Simulation summary

When the (001) surface of CaSb₂Sn₂ in Cmcm, No. 63 is calculated with r²SCAN+rVV10, the WF is 4.1 eV.